DFT results

Calculations on neutral As(Ga) (site 2 of 4) in Ga4In2As5Sb (space group Pm) (pure-element reservoirs, 24-atom supercell) with DFT-r2SCAN yield a formation energy E_f of 2.08 eV. Calculations on a neutral Ge vacancy (site 2 of 2) in BaLaRu2Ge2 (space group P4mm) (24-atom cell, from the pure elements) with DFT-HSE06 (remark: doubtful: it includes the strain energy of another functional's geometry) yield a formation energy E_f of 3.66 eV. With DFT-HSE06, we obtain for neutral Se(S) (next to 2 Hf and 1 Ti) in a sheet of TiHf2S4Se2 (pure-element reservoirs, 27-atom supercell) (remark: doubtful: it includes the strain energy of another functional's geometry) a formation energy E_f of 0.29 eV. Calculations on neutral V(Hf) in ordered Hf0.5Zr0.5O2 (space group P-1) (Hf-rich) with DFT-r2SCAN yield a formation energy E_f of 15.33 eV. Calculations on a neutral Fe-on-Rh antisite in VFeIrRh (space group I-4m2) (32-atom cell, from the pure elements) with DFT-r2SCAN (remark: doubtful) yield a formation energy E_f of 0.90 eV. Calculations on neutral V(O) in ordered Ba0.2Sr0.8O (space group C2/m) (Wyckoff position 2c at (0, 0, 0.5), O-rich limit) with DFT-r2SCAN yield a formation energy E_f of 6.78 eV. Calculations on neutral V(Sb) in FeSbO2F2 (space group C2/c) (Sb-rich) with r2SCAN+U yield a formation energy E_f of 5.98 eV. Calculations on neutral V(Zr) in ZnZr2ScN (space group P4/mmm) (pure-element reservoirs, 30-atom supercell) with DFT (LDA) (remark: doubtful: it includes the strain energy of another functional's geometry) yield a formation energy E_f of 2.90 eV. Calculations on neutral V(O) in La4O4Se3 (space group Amm2) (O-rich growth, Wyckoff site 2b at x = 0.5, y = 0, z = 0.61) with DFT-r2SCAN yield a formation energy E_f of 6.37 eV. Calculations on neutral V(S) in NiAs-type CoS (space group P6_3/mmc) (S-rich) with DFT-r2SCAN yield a formation energy E_f of 1.73 eV. Calculations on a neutral Nb vacancy in HfNbMo2N4 (space group P3m1) (32-atom cell, from the pure elements) with r2SCAN+SOC (remark: doubtful: it includes the strain energy of another functional's geometry) yield a formation energy E_f of 1.55 eV. Calculations on neutral V(Mg) in Fe4MoMg (space group F-43m) (pure-element reservoirs, 24-atom supercell) with r2SCAN+rVV10 (remark: doubtful: it includes the strain energy of another functional's geometry) yield a formation energy E_f of 2.83 eV.